triclinic Na6Zn(SO4)4·2H2O (#2) / DFT-r2SCAN / bulk elastic modulus: 44 GPa
TiTa2O6 (P42/mnm) / r²SCAN+U / stiffness coefficient c11: 266 GPa / stiffness coefficient c12: 186 GPa / stiffness coefficient c13: 135 GPa / stiffness coefficient c33: 350 GPa / stiffness coefficient c44: 76.1 GPa / stiffness coefficient c66: 217 GPa